Computed values

compound & space group & system & theory & remark & result \\
\hline
ordered Ga$_{0.8}$Al$_{0.2}$Sb & R3m & Sb-on-Ga antisite, Wyck. 3a, frac. coords. 0 0 0 & r²SCAN+rVV10 with HSE06 band edges & further charges may be stable & (2+/+) level relative to the valence band maximum 0.22 eV; (2+/+) level's depth below the conduction band minimum 0.74 eV; (+/0) level relative to the valence band maximum 0.82 eV; (+/0) level's depth below the conduction band minimum 0.14 eV \\
4H-silicon carbide & - & Cl–Sc defect pair ($\mathrm{Cl_{C}}$–$\mathrm{Sc_{Si}}$) & HSE & - & (2+/+) level relative to the valence band maximum 2.21 eV; (2+/+) level's depth below the conduction band minimum 0.93 eV; (+/0) level relative to the valence band maximum 2.65 eV; (+/0) level's depth below the conduction band minimum 0.49 eV; (0/−) level relative to the valence band maximum 2.95 eV; (0/−) level's depth below the conduction band minimum 0.19 eV \\
Mg3 N4 W1 & Pmn2$_1$ & W-on-Mg antisite, 4b position, fractional coordinates 0.25, 0.33, 0.5 & HSE & - & (+/0) level relative to the valence band maximum 3.24 eV; (+/0) level's depth below the conduction band minimum 1.58 eV; (0/−) level relative to the valence band maximum 4.17 eV; (0/−) level's depth below the conduction band minimum 0.66 eV; (−/2−) level relative to the valence band maximum 4.28 eV; (−/2−) level's depth below the conduction band minimum 0.55 eV \\
Cu1 Mg1 O4 V1 & Cmcm & substitutional Mo impurity at the vanadium site & HSE & further charges may be stable & (+/0) level relative to the valence band maximum 1.73 eV; (+/0) level's depth below the conduction band minimum 0.91 eV \\